Q: What does r²SCAN with HSE06 band edges give for antisite zinc on the indium sublattice in stannite CuZn2InS4 (in the growth that favours it most) (remark: further charges may be stable)?
A: The midgap formation energy is 0.15 eV.

Q: What does r²SCAN with HSE06 band edges give for germanium substituting for boron in B2O3-II (in the growth that favours it most) (remark: further charges may be stable)?
A: The midgap formation energy is 3.77 eV.

Task: estimate the r²SCAN with HSE06 band edges result for a scandium vacancy defect in zircon-type ScVO4 in I4_1/amd, #141 (in the growth that favours it most).
Answer: midgap formation energy 4.58 eV

Task: estimate the r²SCAN+rVV10 with HSE06 band edges result for Sr on Zn's site in Sr2ZnP2 in Ibam (in the growth that favours it most).
Answer: midgap formation energy 1.58 eV

Q: What does r²SCAN+rVV10 with HSE06 band edges give for Sb vacancy in kermesite (Sb2OS2) in P-1 (site 2i at 0.33 0.85 0.59, in the growth that favours it most) (remark: further charges may be stable)?
A: The midgap formation energy is 1.54 eV.

Q: What does r²SCAN with HSE06 band edges give for Ag vacancy in AgBi3O2(PO4)2 in P1 (in equilibrium with the phases into which the crystal would decompose) (remark: further charges may be stable)?
A: The midgap formation energy is 0.07 eV.

Task: estimate the r²SCAN with HSE06 band edges result for an oxygen self-interstitial in ordered Ba0.25Sr0.75O in Cmmm, #65 (in the growth that favours it most) (remark: further charges may be stable).
Answer: midgap formation energy 1.33 eV

Task: estimate the r²SCAN with HSE06 band edges result for interstitial H in Ca2Ti3O8 in C2/m (in the growth that favours it most) (remark: further charges may be stable).
Answer: midgap formation energy -0.16 eV

Task: estimate the r²SCAN+rVV10 with HSE06 band edges result for antisite indium on the selenium sublattice in SrIn2Se4 in Fddd, #70 (site 32h at 0.02 0.25 0.59, in the growth that favours it most) (remark: further charges may be stable).
Answer: midgap formation energy 1.79 eV

Task: estimate the r²SCAN with HSE06 band edges result for antisite zinc on the beryllium sublattice in ZnBe2S3 in Fdd2, #43 (site 8a at 0 0 0.5, in the growth that favours it most).
Answer: midgap formation energy 0.03 eV

Q: What does r²SCAN with HSE06 band edges give for a magnesium self-interstitial in Ca2Mg(PO4)2·2H2O in P-1, #2 (in the growth that favours it most) (remark: further charges may be stable)?
A: The midgap formation energy is 5.15 eV.

Q: What does r²SCAN+rVV10 with HSE06 band edges give for bromine substituting for selenium in BaSe2 in C2/c, #15 (in the growth that favours it most)?
A: The midgap formation energy is 0.62 eV.

Task: estimate the r²SCAN+rVV10 with HSE06 band edges result for carbon substituting for antimony in KCdSb in P4/nmm, #129 (in the growth that favours it most).
Answer: midgap formation energy 4.07 eV

Q: What does r²SCAN with HSE06 band edges give for antisite silicon on the magnesium sublattice in ordered Mg0.5Hg0.5SiP2 in I-4, #82 (in the growth that favours it most)?
A: The midgap formation energy is 1.03 eV.

Task: estimate the r²SCAN with HSE06 band edges result for Bi vacancy in BiCuW2O8 in P-1 (in the growth that favours it most) (remark: further charges may be stable).
Answer: midgap formation energy -0.42 eV

Task: estimate the r²SCAN+rVV10 with HSE06 band edges result for Zr on Er's site in PrErH2Cl4 in P-6m2 (in equilibrium with the phases into which the crystal would decompose).
Answer: midgap formation energy 1.42 eV

Q: What does r²SCAN+rVV10 with HSE06 band edges give for lithium substituting for magnesium in MgHg2S3 in Imm2, #44 (in the growth that favours it most)?
A: The midgap formation energy is 0.30 eV.

Task: estimate the r²SCAN with HSE06 band edges result for vanadium substituting for silicon in zinc-blende SiC (in the growth that favours it most) (remark: further charges may be stable).
Answer: midgap formation energy 2.31 eV

Q: What does r²SCAN with HSE06 band edges give for nitrogen substituting for oxygen in La2ScAlO6 in P2_1/c, #14 (site 4e at 0.33 0.23 0.04, in the growth that favours it most) (remark: further charges may be stable)?
A: The midgap formation energy is 1.19 eV.

Task: estimate the r²SCAN+rVV10 with HSE06 band edges result for nickel substituting for silver in CsAg5Te3 in P4_2/mnm, #136 (site 8i at 0.01 0.4 0, in the growth that favours it most).
Answer: midgap formation energy 0.83 eV

Task: estimate the r²SCAN+rVV10 with HSE06 band edges result for rhenium substituting for molybdenum in MoSeS in P-6m2, #187 (site 1d at 1/3 2/3 0.5, in the growth that favours it most) (remark: further charges may be stable).
Answer: midgap formation energy 0.15 eV

Q: What does r²SCAN with HSE06 band edges give for hydrogen at an interstitial site in LiAg2PS4 in I-42m, #121 (in the growth that favours it most)?
A: The midgap formation energy is 1.73 eV.

Task: estimate the r²SCAN with HSE06 band edges result for carbon substituting for tin in half-Heusler TaCoSn in F-43m, #216 (in the growth that favours it most) (remark: further charges may be stable).
Answer: midgap formation energy 5.17 eV

Task: estimate the r²SCAN with HSE06 band edges result for hydrogen at an interstitial site in Sr2AlNbO6 in Fm-3m, #225 (in the growth that favours it most).
Answer: midgap formation energy 1.21 eV